Q: What does PySCF (B3LYP, small basis) give for HF + CF₃COOH (T = 290 °C, p = 10000 Pa) (remark: the pressure is the additive's, beside 1,000 Pa of HF)?
A: The additive's share of the nitride etching rate is 0.58, the oxide TS energy (with additive) is 0.11 eV, the base-10 logarithm of the etch rate of the nitride in nm/min is -1.38 and the log₁₀ S (selectivity for nitride) is 1.95.